Cr2Al (space group P-3m1) / r2SCAN meta-GGA / stiffness matrix element C11 278 GPa / stiffness matrix element C12 38.7 GPa / stiffness matrix element C13 11.6 GPa / stiffness matrix element C33 298 GPa / stiffness matrix element C44 96.2 GPa / stiffness matrix element C14 -41.6 GPa